Computed values

We ran r²SCAN+SOC on holes in the valence band of trigonal Ti$_{2}$HfBa$_{3}$O$_{9}$ (P-3m1) and found that its thermopower S with 1e+18 carriers/cm³ at 900 K is 853 uV/K, its thermopower S with 1e+19 carriers/cm³ at 900 K is 654 uV/K, its thermopower S with 1e+20 carriers/cm³ at 900 K is 456 uV/K and its thermopower S with 1e+21 carriers/cm³ at 900 K is 258 uV/K.
When Cd3Se2Te (P3m1) is calculated with LDA, the volume is 29 A^3/atom.
When the CuGaSe$_{2}$ (101)/Ho$_{2}$O$_{2}$Se (0001) interface, fit 2 is calculated with r²SCAN+rVV10 with HSE06 band edges (remark: 4f levels left out), the valence band lineup (film measured from the substrate) is 0.126 eV and the conduction band lineup (film measured from the substrate) is -1.47 eV.
We ran r2SCAN on monoclinic Ca$_{2}$Sr$_{2}$SiGeO$_{8}$ (C2) and found that its volume is 14 A^3/atom.